Computed values

monoclinic V3MoS8 [Cm], temp. 300 K | r2SCAN+rVV10 | median speed of heat-carrying phonons along the highest-κ direction: 3.3 km/s | median relaxation time τ of the heat carriers in the direction of maximum thermal conductivity: 17 ps